the learned potential PET-MAD (on structures that it relaxed and DFT didn't) run on weberite strontium pyroantimonate, ion: Cu, by: interstitial finished: Cu interstitial migration barrier (MLIP) = 1.28 eV, MLIP copper interstitial migration energy for three-dimensional diffusion = 2.06 eV